| crystal | symmetry | system | theory | result |
|---|---|---|---|---|
| CdHg₂Se₂S | No. 36 | (100) facet, outermost layer HgSe, subsurface CdS | r2SCAN+rVV10 | outward displacement of the outermost Hg atoms relative to the slab centre -0.54 Å; outward displacement of the outermost Se atoms relative to the slab centre 0.19 Å |
| BiAsO₄ | No. 14 | (001) facet, outermost layer O, subsurface 2 O | r2SCAN | outward displacement of the outermost O atoms relative to the slab centre 0.00 Å |
| Al₂Ti₅C₃ | No. 166 | (011̄2) facet, outermost layer half a plane of TiC, subsurface Al | r2SCAN | outward displacement of the outermost Ti atoms relative to the slab centre -0.14 Å; outward displacement of the outermost C atoms relative to the slab centre -0.27 Å |
| MnNi3Al2 | P-3m1 | (0001) surface, ending in half a plane of Ni over Al | r2SCAN | outward displacement of the outermost Ni atoms relative to the slab centre -0.31 Å |
| BaPt2Si2 | C2/c | (001) surface, ending in Si over Pt | r2SCAN | outward displacement of the outermost Si atoms relative to the slab centre -0.21 Å |
| Al₃Tm₂Si₂ | No. 12 | (001) facet, outermost layer Si, subsurface Tm | r2SCAN | outward displacement of the outermost Si atoms relative to the slab centre 0.10 Å |